Calculated properties

Calculations on a neutral Bi interstitial in In10Sn4Bi in I4/m (30-atom cell) with HSEsol yield a near-Fermi-level density of states (DOS, window half-width ≈ 0.4 eV) of 0.427 states/eV per atom.